DFT results

Compound, Space group, Method, Result, expt.
hexagonal Cu2HfIn, "P6_3/mmc, No. 194", r2SCAN, hull distance 0.0 meV per atom; cohesion energy 4.35 eV per atom; density of states at the Fermi level 0.31 per eV per atom; Sommerfeld constant without mass enhancement 2.96 mJ/(mol K²); theoretical density 10.64 g/cm³; formation energy with SOC -0.214 eV per atom, -
tetragonal Ti4RuAg, "P4/mmm, No. 123", r2SCAN, hull distance 15 meV per atom; cohesion energy 4.94 eV per atom; density of states at the Fermi level 0.47 per eV per atom; Sommerfeld constant without mass enhancement 6.66 mJ/(mol K²); theoretical density 6.84 g/cm³, -
orthorhombic V4Si2C, "Pbam, No. 55", r2SCAN, hull distance 97 meV per atom; cohesion energy 5.67 eV per atom; density of states at the Fermi level 0.57 per eV per atom; Sommerfeld constant without mass enhancement 9.45 mJ/(mol K²); theoretical density 5.28 g/cm³, -
1212-type TlSr2CaCu2O7, -, r2SCAN, hull distance 8 meV per atom; cohesion energy 4.61 eV per atom; density of states at the Fermi level 0.15 per eV per atom; Sommerfeld constant without mass enhancement 4.5 mJ/(mol K²); theoretical density 6.46 g/cm³; formation energy with SOC -1.874 eV per atom, -
K2PaI8, C2/m, r2SCAN+rVV10, hull distance 76 meV per atom; cohesion energy 2.96 eV per atom; density of states at the Fermi level 0.22 per eV per atom; Sommerfeld constant without mass enhancement 5.7 mJ/(mol K²); theoretical density 4.05 g/cm³; formation energy with SOC -1.111 eV per atom, -
tetragonal Ta5NbPt2, "P-4m2, No. 115", r2SCAN, hull distance 0.0 meV per atom; cohesion energy 7.66 eV per atom; density of states at the Fermi level 1.12 per eV per atom; Sommerfeld constant without mass enhancement 21.20 mJ/(mol K²); theoretical density 16.72 g/cm³; formation energy with SOC -0.478 eV per atom, -
monoclinic RhIrSb6, "C2/m, No. 12", r2SCAN+rVV10, hull distance 0.0 meV per atom; cohesion energy 4.19 eV per atom; density of states at the Fermi level 0.001 per eV per atom; Sommerfeld constant without mass enhancement 0.016 mJ/(mol K²); theoretical density 8.51 g/cm³; formation energy with SOC -0.404 eV per atom, -
tetragonal Sr4CuRu3O12, "I4/mmm, No. 139", r2SCAN+U, hull distance 34 meV per atom; density of states at the Fermi level 0.06 per eV per atom; Sommerfeld constant without mass enhancement 2.8 mJ/(mol K²); theoretical density 6.18 g/cm³, -
tetragonal LiAg, "I4_1/amd, No. 141", r2SCAN, hull distance 17 meV per atom; cohesion energy 2.38 eV per atom; density of states at the Fermi level 0.32 per eV per atom; Sommerfeld constant without mass enhancement 1.50 mJ/(mol K²); theoretical density 5.80 g/cm³, "LiAg (CsCl type, Pm-3m): density = 5.99 g/cm³"
orthorhombic Ca3AgAu2, "Cmmm, No. 65", r2SCAN, hull distance 34 meV per atom; cohesion energy 3.30 eV per atom; density of states at the Fermi level 0.72 per eV per atom; Sommerfeld constant without mass enhancement 10.26 mJ/(mol K²); theoretical density 7.19 g/cm³; formation energy with SOC -0.648 eV per atom, -
Ca2Pt4InGa3, P-4m2, r2SCAN, hull distance 20 meV per atom; cohesion energy 4.69 eV per atom; density of states at the Fermi level 0.43 per eV per atom; Sommerfeld constant without mass enhancement 10.2 mJ/(mol K²); theoretical density 10.18 g/cm³; formation energy with SOC -0.881 eV per atom, -
orthorhombic Sr2IrPtAl4, "Amm2, No. 38", r2SCAN, hull distance 0.0 meV per atom; cohesion energy 4.65 eV per atom; density of states at the Fermi level 0.46 per eV per atom; Sommerfeld constant without mass enhancement 8.64 mJ/(mol K²); theoretical density 6.24 g/cm³; formation energy with SOC -0.800 eV per atom, -
triclinic YCoSn2, "P-1, No. 2", r2SCAN, hull distance 93 meV per atom; cohesion energy 4.23 eV per atom; density of states at the Fermi level 0.30 per eV per atom; Sommerfeld constant without mass enhancement 2.80 mJ/(mol K²); theoretical density 7.24 g/cm³; formation energy with SOC -0.387 eV per atom, -
hexagonal V2PtC, "P6_3/mmc, No. 194", r2SCAN, hull distance 21 meV per atom; cohesion energy 6.30 eV per atom; density of states at the Fermi level 0.56 per eV per atom; Sommerfeld constant without mass enhancement 5.32 mJ/(mol K²); theoretical density 10.96 g/cm³; formation energy with SOC -0.637 eV per atom, -
orthorhombic TiRh2Cu, "Pmmn, No. 59", r2SCAN, hull distance 23 meV per atom; cohesion energy 5.43 eV per atom; density of states at the Fermi level 0.78 per eV per atom; Sommerfeld constant without mass enhancement 7.32 mJ/(mol K²); theoretical density 9.72 g/cm³, -
Sc6Rh2Ga, Immm, r2SCAN, hull distance 36 meV per atom; cohesion energy 4.86 eV per atom; density of states at the Fermi level 0.93 per eV per atom; Sommerfeld constant without mass enhancement 19.71 mJ/(mol K²); theoretical density 4.92 g/cm³, -
La7GeN5, Cmcm, r2SCAN, hull distance 8 meV per atom; cohesion energy 5.61 eV per atom; density of states at the Fermi level 0.31 per eV per atom; Sommerfeld constant without mass enhancement 9.6 mJ/(mol K²); theoretical density 6.75 g/cm³, -
Cr5Mn, Cmmm, r2SCAN, hull distance 28 meV per atom; cohesion energy 3.42 eV per atom; density of states at the Fermi level 0.45 per eV per atom; Sommerfeld constant without mass enhancement 6.42 mJ/(mol K²); theoretical density 6.56 g/cm³, -
Rh2NbAl, P4/mmm, r2SCAN, hull distance 0.0 meV per atom; cohesion energy 6.06 eV per atom; density of states at the Fermi level 0.51 per eV per atom; Sommerfeld constant without mass enhancement 4.80 mJ/(mol K²); theoretical density 9.37 g/cm³, -
orthorhombic VRuB2, "Pmc2_1, No. 26", r2SCAN, hull distance 112 meV per atom; cohesion energy 6.36 eV per atom; density of states at the Fermi level 0.67 per eV per atom; Sommerfeld constant without mass enhancement 6.28 mJ/(mol K²); theoretical density 7.72 g/cm³, -
rhombohedral Sr3Ni2Ir7, "R-3m, No. 166", r2SCAN, hull distance 39 meV per atom; cohesion energy 5.63 eV per atom; density of states at the Fermi level 0.82 per eV per atom; Sommerfeld constant without mass enhancement 23.2 mJ/(mol K²); theoretical density 13.54 g/cm³; formation energy with SOC -0.259 eV per atom, -
LaV2Ge2, I4/mmm, r2SCAN, hull distance 51 meV per atom; cohesion energy 4.78 eV per atom; density of states at the Fermi level 0.60 per eV per atom; Sommerfeld constant without mass enhancement 7.10 mJ/(mol K²); theoretical density 6.61 g/cm³, -
rhombohedral Sc4RuIr2, "R-3m, No. 166", r2SCAN, hull distance 40 meV per atom; cohesion energy 6.08 eV per atom; density of states at the Fermi level 0.49 per eV per atom; Sommerfeld constant without mass enhancement 8.05 mJ/(mol K²); theoretical density 8.52 g/cm³; formation energy with SOC -0.834 eV per atom, -
monoclinic SrIr3P2, "C2/m, No. 12", r2SCAN, hull distance 138 meV per atom; cohesion energy 5.72 eV per atom; density of states at the Fermi level 0.35 per eV per atom; Sommerfeld constant without mass enhancement 4.98 mJ/(mol K²); theoretical density 12.34 g/cm³; formation energy with SOC -0.702 eV per atom, -